Calculated properties

Task: estimate the DFT-HSE06 result for Mo2O11V2 in R-3m.
Answer: calculated band gap 1.8 eV

Q: What does DFT-HSE06 give for cristobalite-type boron phosphate?
A: The calculated band gap is 9.5 eV.